Simulation summary

* CsMnScSe3 [Cmcm, orthorhombic]: r2SCAN+rVV10 Cs 5p orbital occupancy per atom 6.0, cesium 5p band centre (filled states only, valence band top at zero) -8.16 eV, Mn 3d orbital occupancy per atom 5.4, manganese 3d band centre (filled states only, valence band top at zero) -2.41 eV, Sc 3d orbital occupancy per atom 1.6, Se 4p orbital occupancy per atom 4.9